{"compound": "Y3Mg3Zn2Al", "space_group": "P-62m", "method": "r²SCAN", "optical absorption per unit volume of a small spherical particle in water between 400 and 700 nm [μm²/μm³]": 19, "optical absorption per unit volume of a small spherical particle in water between 700 and 1350 nm [μm²/μm³]": 4.7}
{"compound": "ScSbSe3", "space_group": "R3m, #160", "method": "HSE06 + spin-orbit coupling", "intrinsic σ/τ along the a axis at 600 K [×10¹⁸ per Ω m s]": 0.00029, "intrinsic σ/τ along the a axis at 900 K [×10¹⁸ per Ω m s]": 0.013, "ratio of c-axis electrical conductivity to relaxation time at 600 K without doping [×10¹⁸ per Ω m s]": 0.00028, "ratio of c-axis electrical conductivity to relaxation time at 900 K without doping [×10¹⁸ per Ω m s]": 0.011}